Formula; Space group; System; Method; Lattice thermal conductivity within one 100 nm grain (a) [W/(m K)]; Lattice thermal conductivity within one 100 nm grain (b) [W/(m K)]; Lattice thermal conductivity within one 100 nm grain (c) [W/(m K)]
Sr₂MnHfO₆; C2/m; T = 300 K; r2SCAN+U; 3.9; 4.0; 4.3